DFT results

formula	space group	case	functional	remark	result
Rb2Cd(SeO3)2	R-3m	Cd antisite on the Rb site (CdRb)	HSE06	-	(1+/0) level relative to the valence band maximum 2.98 eV; (1+/0) level's depth below the conduction band minimum 2.46 eV; (0/1-) level relative to the valence band maximum 3.36 eV; (0/1-) level's depth below the conduction band minimum 2.08 eV
SnSi2As4	P-42m	-	r2SCAN shifted to the HSE06 gap	-	refractive index at 589 nm (E ⊥ c) 4.36; real part of the refractive index for E ∥ c at 589 nm 4.23
Lu5GaS9	P-1	N dopant on a S site (NS), 2i, frac. coords. 0.48 0.33 0.04, growth conditions minimizing the defect's E_form	r2SCAN with HSE06 band edges	-	ΔEf(q = +2) with the Fermi energy at the VBM 2.75 eV; ΔEf(q = 0) with the Fermi energy at the VBM 3.17 eV; ΔEf(q = -1) with the Fermi energy at the VBM 3.50 eV
potassium aluminum hydride	Pnma	-	r2SCAN	-	average on-site force constant of K 25 N/m; average on-site force constant of Al 282 N/m; average on-site force constant of H 77 N/m
MgMnV(PO4)2F2	P-1	-	r2SCAN+U	-	incompressibility 106 GPa
La6PtSn2	P-62m	-	r2SCAN	-	net magnetic moment μ 0.00 Bohr magnetons per atom
FePSe	P21/c	-	r2SCAN	-	principal component of the electric field gradient at the iron site 5.31 ×10²¹ V/m²; Fe quadrupolar asymmetry parameter ηQ 0.56; principal component of the electric field gradient at the phosphorus site -9.44 ×10²¹ V/m²; P quadrupolar asymmetry parameter ηQ 0.95; principal component of the electric field gradient at the selenium site 12.9 ×10²¹ V/m²; Se quadrupolar asymmetry parameter ηQ 0.42
Rb3TeH	Pm-3m	-	HSE06	-	calculated lowest direct band-gap energy E_dir 3.457 eV
Hf2Al3	Fdd2	-	r2SCAN	-	nearest-neighbour Al–Al distance 2.63 Å; closest Hf–Al contact distance 2.83 Å
Nb2WB2	P4/mbm	-	r2SCAN	metallic, and in good metals electrons carry most of the heat	B/G ratio 1.39; P-wave velocity VP 7.26 km s⁻¹; sound velocity vT (shear mode) 4.40 km s⁻¹; average sound speed v_avg 4.86 km s⁻¹; Debye temperature (ΘD) 628 K; κph,min 1.7 W/mK
Ag2CuSnSe4	I-4	(1 0 0) surface plane, 14.7 Å slab	r2SCAN	-	surface energy 0.51 J/m2
Ni3AuN	Pmmm	-	r2SCAN	-	bare conduction-electron plasma energy Ep 3.74 eV; minimum unscreened plasma energy over polarizations 3.33 eV; −ε′/ε″ (633 nm) 0.30; solar-weighted absorptance of an optically thick sample 41 %; luminous transmittance T_lum for a 10 nm thin film 29 %; width of the hyperbolic region 0.00 eV
melt-quenched amorphous GeTeSe (atomic ratio Ge:Te:Se = 24:40:36)	-	-	r2SCAN with HSE06's shift	a learned potential made the glass	refractive index at a wavelength of 1550 nm 3.270
Cs3K2CuP2	R-3m	-	r2SCAN+rVV10	-	m*_DOS (electrons) 0.91 m0; conduction band effective density of states Nc at room temperature 2.2e+19 cm^-3; energy difference between the first and second conduction bands 0.00 eV; hole effective mass 1.7 m0; valence band DOS mass 7.4 m0; effective density of states for holes at room temperature 5.1e+20 cm^-3
ZrAu2Zn	Fm-3m	-	r2SCAN	-	mean density of states in a window of roughly ±0.2 eV centred on EF 0.387 states/eV per atom; Fermi velocity averaged over the Fermi surface 7.138 10⁵ m/s; Drude plasma energy ħω_p averaged over directions 5.507 eV; orientationally averaged ρλ figure of merit 12.42 10⁻¹⁶ Ω m²
NbS2H	-	freestanding sheet, 180°-twisted bilayer, S-on-Nb stacking	HSE03	-	calculated electronic band gap 2.54 eV
Fe2Co2Al3Si	P4/mmm	4/4 SL	PBEsol	-	formation energy -0.55 eV/atom
LaCo2GaN	Cmcm	-	r2SCAN	-	La 5d contribution to N(EF) in states per eV per La atom 0.29; La 4f contribution to N(EF) in states per eV per La atom 0.060; Co 3d contribution to N(EF) in states per eV per Co atom 0.62; Ga 4s contribution to N(EF) in states per eV per Ga atom 0.027; Ga 4p contribution to N(EF) in states per eV per Ga atom 0.19; N 2p contribution to N(EF) in states per eV per N atom 0.16
Sc6SiP2Te3	C2/m	-	r2SCAN	-	ħω_p 3.38 eV; √⟨v_F²⟩ 5.23 ×10⁵ m/s; product of resistivity and mean free path 23.3 ×10⁻¹⁶ Ω m²; ωp,min 2.21 eV; largest principal plasma frequency 3.93 eV; ρλ product along the best axis 17.1 ×10⁻¹⁶ Ω m²
Bi2Cu5B4O14	P-1	-	r2SCAN	-	formation energy -1.60 eV/atom
TaNb14Sb	P4/mmm	-	r2SCAN	-	Ta 5d contribution to N(EF) in states per eV per Ta atom 0.94; Nb 4d contribution to N(EF) in states per eV per Nb atom 0.99; Sb 5s contribution to N(EF) in states per eV per Sb atom 0.14; Sb 5p contribution to N(EF) in states per eV per Sb atom 0.22
L12 Fe3Ga	-	-	r2SCAN	-	average linear CTE at 100 K 7.1 10⁻⁶/K; average linear CTE at 200 K 11.3 10⁻⁶/K; average linear CTE at room temperature 12.6 10⁻⁶/K; average linear CTE at 400 K 13.2 10⁻⁶/K; average linear CTE at 500 K 13.5 10⁻⁶/K; average linear CTE at 700 K 13.9 10⁻⁶/K
Ru5GeSi4	P4/mmm	-	r2SCAN	-	closest Ru–Si contact distance 2.52 Å; closest Ru–Ge contact distance 2.59 Å
K3AuGe4	Pmmn	gap: HSE06, wavelength: 532, pitch: 239, height: 266	an index that was given by hand	with an index that was given by hand	flat-lens zone efficiency at λ = 532 nm 16.6 %; real part of the film's complex refractive index at 532 nm 2.72; k (film, λ = 532 nm) 0.58